Task: estimate the SG4 result for tetragonal WMoPd₄ (space group P4/mmm).
Answer: unit cell volume (6 atoms) 88.14 Å³

Q: What does r2SCAN+rVV10 give for C8H10ClN3O (space group P-1)?
A: The unit cell volume is 450.8 Å³ and the number of formula units Z is 2.

Task: estimate the r2SCAN result for orthorhombic KNa₂TlBr₄ (space group Imma).
Answer: unit cell volume 1030 Å³ and number of formula units Z 4

Task: estimate the r2SCAN result for hexagonal Ti₂Ge (space group P-62m).
Answer: unit cell volume (Z = 3) 146.2 Å³

Task: estimate the LDA result for PtNiGe2 (space group Pmc21).
Answer: unit cell volume (8 atoms) 115.6 Å³

Q: What does LDA give for monoclinic AlSiSe (space group C2/m)?
A: The unit cell volume is 272.0 Å³ and the number of formula units Z is 4.

Task: estimate the r2SCAN+D3(BJ)+SOC result for tetragonal Hg₃ZnSe₄ (space group I-42m).
Answer: unit cell volume 431.5 Å³ and number of atoms in the cell 16

Q: What does LDA give for trigonal WTaS₃Se (space group P3m1)?
A: The unit cell volume (6 atoms) is 110.1 Å³.

Task: estimate the r2SCAN result for tetragonal Rb₅NaSOTe (space group P4mm).
Answer: unit cell volume 380.0 Å³, number of atoms in the cell 9 and volume per atom 42.23 Å³

Q: What does r2SCAN+D3(BJ)+SOC give for monoclinic CdHgZn₂Te₂Se₂ (space group P2)?
A: The unit cell volume (8 atoms) is 225.2 Å³ and the volume per atom is 28.15 Å³.

Task: estimate the r2SCAN result for antiperovskite Ti₃InC (space group Pm-3m).
Answer: unit cell volume (Z = 1) 75.97 Å³

Task: estimate the r2SCAN+rVV10 result for monoclinic Al₄SnSe₇ (space group Pc).
Answer: unit cell volume 634.3 Å³ and number of atoms in the cell 24